Simulation summary

DFT-r2SCAN run on BaLaON in Pca2₁ finished: maximum Pockels coefficient r_max = 8.26 pm/V, maximum electro-optic figure of merit n³r = 92.3 pm/V, highest n³r normalized by the relative permittivity in the field direction = 4.36 pm/V
DFT-r2SCAN run on MnRh₂Ir₅ in I4/mmm finished: Ir–Ir nearest-neighbor distance = 2.70 Å, shortest Mn–Ir distance = 2.70 Å, Rh–Rh nearest-neighbor distance = 2.70 Å